formula	symmetry	system	method	max. power factor/τ (T = 300 K) [×10¹⁰ W/(m K² s)]	max. power factor/τ (T = 600 K) [×10¹⁰ W/(m K² s)]	max. power factor/τ (T = 900 K) [×10¹⁰ W/(m K² s)]
Tl3SbS4	P-1	holes	r2SCAN + spin-orbit coupling	12	20	24